TeOF2 (space group P2_1, monoclinic), O-on-F antisite defect, 2a site at x = 0.3, y = 0.08, z = 0.17, growth conditions giving the lowest defect formation energy by r2SCAN+rVV10 with HSE06 band edges => defect formation energy at the valence band maximum (q = -1) 3.29 eV
MgAu2ZnIn (space group P3m1) by optB88-vdW => electronic density of states near the Fermi level (within about 0.2 eV) 0.258 states/eV per atom
Pd3TiLa2Ge4 (space group P-4m2, tetragonal) by r2SCAN => palladium 4d occupation number per atom 9.2, mean energy of the filled palladium 4d states measured from the Fermi level -3.57 eV, germanium 4s occupation number per atom 1.4, mean energy of the filled germanium 4s states measured from the Fermi level -8.63 eV, germanium 4p occupation number per atom 2.9, mean energy of the filled germanium 4p states measured from the Fermi level -2.83 eV
zinc(0001)–monolayer α-In2Se3 (tetrahedral indium down) interface by r2SCAN+rVV10 => ideal work of separation (unrelaxed) 0.323 J/m2, vertical separation dz at the interface 3.32 Å, contact work function 4.34 eV, shift of the vacuum level caused by the 2D overlayer 1.24 eV
magnesium iodide (0001) [P-3m1] deposited on GeAsSe(001) [Pnna] by r2SCAN+rVV10 with HSE06 band edges => valence band offset ΔEv (positive if lower in GeAsSe) -0.765 eV, conduction band offset ΔEc (positive if lower in GeAsSe) 1.10 eV
Cd3AsClI2 (space group Pm, monoclinic) by PBEsol => volume per atom 34.4 A^3/atom
Be5Cd3S4Se4 (space group P3m1, trigonal) by HSE06 => CBM effective mass 0.31 mₑ
Mo3WTaN5 (space group P3m1, trigonal), substitutional Ti on the W site, substituted fraction x = 1/4 by PBEsol => unit cell dimension a 2.866 Å, cell parameter along the c axis 14.13 Å, average bond length at the dopant site (6 nearest neighbors) 2.149 Å, volume change per atom -0.472 %
CuYSi (space group P4/nmm, tetragonal), 3 GPa by optB88-vdW => electronic density of states near the Fermi level (within about 0.2 eV) 0.359 states/eV per atom
Pb3SiGe4 (space group R3m, rhombohedral), at the lattice parameters of Sn3SiGe4 by r2SCAN => calculated VBM–CBM gap 0.00 eV
In2La5 (space group Ibam, orthorhombic) by r2SCAN => 5d-projected local density of states at the Fermi level per eV per lanthanum atom 1.01, 4f-projected local density of states at the Fermi level per eV per lanthanum atom 0.095, 5s-projected local density of states at the Fermi level per eV per indium atom 0.024, 5p-projected local density of states at the Fermi level per eV per indium atom 0.29
IrPtSe4 (space group P2/m, monoclinic) by r2SCAN+rVV10 => ωp 3.69 eV, RMS Fermi velocity 6.45 ×10⁵ m/s, product of resistivity and mean free path 24.2 ×10⁻¹⁶ Ω m², lowest Drude plasma frequency 2.95 eV, maximum plasma energy ħω_p 4.04 eV, product of resistivity and electron mean free path along the most favourable axis 20.4 ×10⁻¹⁶ Ω m²
film of Nb2Se3(10-1) [P2_1/m] on lanthanum oxide (0001) [P-3m1] by r2SCAN+rVV10 => shortest film–substrate distance 1.88 Å, interface dipole potential step ΔV 1.13 eV
CoHfF6 (space group R-3) by r2SCAN+U => phonon cutoff frequency 651 1/cm, average phonon frequency 266 1/cm, equivalent Debye temperature for the first phonon frequency moment 510 K, largest gap in the phonon spectrum 127 1/cm, zero-point energy (ZPE) 49.5 meV/atom, cv at 298 K 0.481 J g⁻¹ K⁻¹
Sb2S2Te (space group R3m, rhombohedral) by rev-vdW-DF2 => heat of formation -0.28 eV atom⁻¹
Nb3Au2/indium phosphide (100) interface by r2SCAN with HSE06 band edges (remark: this method failed its lab check) => n-type Schottky barrier height 0.40 eV, p-type Schottky barrier height 0.94 eV
Hf2CrAuC (space group P4/mmm), at 4 GPa by SevenNet-0 (machine-learned potential) => wavenumber of the lowest-lying optical phonon at the Brillouin zone centre (negative if imaginary) -65.78 1/cm
In3IrSr (space group P2_1/m, monoclinic) by r2SCAN => 4d-projected local density of states at the Fermi level per eV per strontium atom 0.41, 5d-projected local density of states at the Fermi level per eV per iridium atom 0.46, 5s-projected local density of states at the Fermi level per eV per indium atom 0.053, 5p-projected local density of states at the Fermi level per eV per indium atom 0.34
AuPd14Mg (space group Amm2, orthorhombic) by r2SCAN => volume per atom 15.2 A^3/atom
Ga3CuHf3 (space group C2/m, monoclinic) by r2SCAN => gallium 4p occupation number per atom 2.5, mean energy of the filled gallium 4p states measured from the Fermi level -2.85 eV
W3Al2V (space group P4/mmm, tetragonal) by HSE06 => heat of formation 0.13 eV atom⁻¹
BeSe (space group P4/nmm, tetragonal), uniaxial [100] strain of -0.5% by r2SCAN+D3(BJ) => calculated smallest direct gap 3.143 eV [lab value: unstrained BeSe (zincblende, F-43m): smallest direct gap 5.5 eV (direct gap at zone centre)]
1L-PtTeS/1L-Mo0.75W0.25S2 by HSE06 with r2SCAN's spin-orbit shift => calculated band gap of Mo0.75W0.25S2 2.06 eV, calculated band gap of PtTeS 1.23 eV
V2CrCsO7 (space group P2/c, monoclinic) by r2SCAN+U => valence-band effective DOS at room temperature 1.4e+21 cm⁻³, energy separation to the next valence band of the same spin 0.00 eV, energy separation between the spin-up and spin-down valence-band maxima 1.08 eV